Within DFT (r2SCAN), ZrNiB4 (space group Pbam) is found to have a spectral position of the reflectivity minimum of 450 nm and a reflectivity at the dip of 39 %. tetragonal ScHfIr6 (space group P4/mmm) was studied in DFT (r2SCAN), where its spectral position of the reflectivity minimum equals 450 nm and its reflectivity at the dip equals 40 %.